Calculated properties

## Nb-Mn-Be compound Nb2Mn3Be [R-3m]
PBEsol with the coupling to phonons results
Sommerfeld coefficient: 21.88 mJ/(mol K²)

## beta-SrSi2
PBEsol with the coupling to phonons results
Sommerfeld coefficient: 2.74 mJ/(mol K²)

## SrCa3Al4Si4 (strontium calcium aluminum silicide) [P-6m2]
PBEsol with the coupling to phonons results
Sommerfeld coefficient: 26.96 mJ/(mol K²)

## CoPd2Te2 [C2]
PBEsol with the coupling to phonons results
Sommerfeld coefficient: 12.49 mJ/(mol K²)